Formula	Space group	System	Method	Remark	Result
Zr<sub>3</sub>O<sub>2</sub>S	P6<sub>3</sub>/mmc	-	MACE-MPA-0 (machine-learned potential)	-	wavenumber of the lowest-lying optical phonon at the Brillouin zone centre (negative if imaginary) 53.55 cm^-1
VZn<sub>2</sub>AcN<sub>4</sub>	I-42m	uniaxially strained by -2% along [001]	PBEsol	-	wavenumber of the lowest-lying optical phonon at the Brillouin zone centre (negative if imaginary) 133.6 cm^-1; mean clamped-ion dielectric constant 9.466; static refractive index n(0) averaged over directions 3.077
tetradymite-type Bi2Te2Se	R-3m	+3.6% shear strain between [11-20] and [1-100]	PET-MAD-S 1.6+D3(BJ) (machine-learned potential)	-	wavenumber of the lowest-lying optical phonon at the Brillouin zone centre (negative if imaginary) 36.00 cm^-1
ZnSn<sub>2</sub>PbS<sub>4</sub>	Cm	-	PBEsol	-	wavenumber of the lowest-lying optical phonon at the Brillouin zone centre (negative if imaginary) 48.69 cm^-1
GaZn<sub>2</sub>Ag	R3m	-	HSE06	-	wavenumber of the lowest-lying optical phonon at the Brillouin zone centre (negative if imaginary) 58.94 cm^-1
Ir<sub>3</sub>Mn	Pm-3m	-	HSE06	doubtful	wavenumber of the lowest-lying optical phonon at the Brillouin zone centre (negative if imaginary) 105.1 cm^-1
Pb<sub>2</sub>ZnBeN<sub>4</sub>	I-4	-	PBEsol	-	wavenumber of the lowest-lying optical phonon at the Brillouin zone centre (negative if imaginary) 104.4 cm^-1
NiTi<sub>2</sub>	I4/mmm	ε<sub>biax</sub> = +1.2% in the (001) plane	LDA	-	wavenumber of the lowest-lying optical phonon at the Brillouin zone centre (negative if imaginary) 175.8 cm^-1
Bi<sub>2</sub>CdSr<sub>2</sub>	Cmc2<sub>1</sub>	-	HSE06	-	wavenumber of the lowest-lying optical phonon at the Brillouin zone centre (negative if imaginary) 41.62 cm^-1
NiTi<sub>3</sub>N	Cmcm	in the unit cell of Zr<sub>3</sub>NiN	PBEsol	-	wavenumber of the lowest-lying optical phonon at the Brillouin zone centre (negative if imaginary) 91.30 cm^-1
Ca2LaY	P4mm	-	PET-OMat-S (machine-learned potential)	-	wavenumber of the lowest-lying optical phonon at the Brillouin zone centre (negative if imaginary) 73.99 cm^-1
PtRhIrTi	Pmmm	-	r2SCAN	-	wavenumber of the lowest-lying optical phonon at the Brillouin zone centre (negative if imaginary) 121.5 cm^-1
NbMo4	R-3m	-	HISS	-	wavenumber of the lowest-lying optical phonon at the Brillouin zone centre (negative if imaginary) 223.8 cm^-1
ordered ScSb<sub>0.2</sub>P<sub>0.8</sub>	Immm	in the unit cell of Y<sub>5</sub>SbP<sub>4</sub>	r2SCAN	-	wavenumber of the lowest-lying optical phonon at the Brillouin zone centre (negative if imaginary) 39.35 cm^-1
CrV<sub>7</sub>	I4/mmm	ε<sub>biax</sub> = -1.5% in the (001) plane	PET-MAD-S 1.6 (machine-learned potential)	-	wavenumber of the lowest-lying optical phonon at the Brillouin zone centre (negative if imaginary) 155.0 cm^-1
InZn<sub>2</sub>Sr	F-43m	in the unit cell of SrMg<sub>2</sub>In	LDA	-	wavenumber of the lowest-lying optical phonon at the Brillouin zone centre (negative if imaginary) 27.48 cm^-1
BiAgO<sub>2</sub>	P2<sub>1</sub>/m	-	r2SCAN	-	wavenumber of the lowest-lying optical phonon at the Brillouin zone centre (negative if imaginary) 56.60 cm^-1; mean clamped-ion dielectric constant 5.716; static refractive index n(0) averaged over directions 2.391
Al<sub>2</sub>GaNP<sub>2</sub>	P3m1	ε<sub>biax</sub> = +0.5% in the (0001) plane	PBEsol	-	wavenumber of the lowest-lying optical phonon at the Brillouin zone centre (negative if imaginary) 80.45 cm^-1
Sn2WMoS8	P3m1	-	rVV10	-	wavenumber of the lowest-lying optical phonon at the Brillouin zone centre (negative if imaginary) -42.83 cm^-1
B4P2BiSb	P-4m2	-	HISS	-	wavenumber of the lowest-lying optical phonon at the Brillouin zone centre (negative if imaginary) 98.87 cm^-1
TiAl3-type InPd<sub>3</sub>	I4/mmm	ε<sub>biax</sub> = +1% in the (110) plane	r2SCAN	-	wavenumber of the lowest-lying optical phonon at the Brillouin zone centre (negative if imaginary) 127.5 cm^-1
Ga<sub>4</sub>MgP<sub>4</sub>S	R3m	in the unit cell of CdGa<sub>4</sub>P<sub>4</sub>S	PBEsol	-	wavenumber of the lowest-lying optical phonon at the Brillouin zone centre (negative if imaginary) 46.03 cm^-1
Sn<sub>2</sub>CdCaO<sub>6</sub>	Imm2	in the unit cell of CaMgSn<sub>2</sub>O<sub>6</sub>	PBEsol	-	wavenumber of the lowest-lying optical phonon at the Brillouin zone centre (negative if imaginary) 26.23 cm^-1; mean clamped-ion dielectric constant 4.638; static refractive index n(0) averaged over directions 2.154
Zr<sub>2</sub>SSe<sub>2</sub>Te	P3m1	-	rVV10	-	wavenumber of the lowest-lying optical phonon at the Brillouin zone centre (negative if imaginary) 20.11 cm^-1